DFT results

CTiV in No. 156; r²SCAN; C quadrupolar asymmetry parameter η$_Q$ 0.00
AgBa$_4$Pt in No. 15; r²SCAN+rVV10; Ag quadrupolar asymmetry parameter η$_Q$ 0.30
Fe$_2$PtW in No. 123; r²SCAN; W quadrupolar asymmetry parameter η$_Q$ 0.00; V$_{zz}$ at the Fe nucleus -2.40 ×10²¹ V/m²; Fe quadrupolar asymmetry parameter η$_Q$ 0.49
sulvanite-type Cu$_3$Se$_4$V; r²SCAN; Se quadrupolar asymmetry parameter η$_Q$ 0.00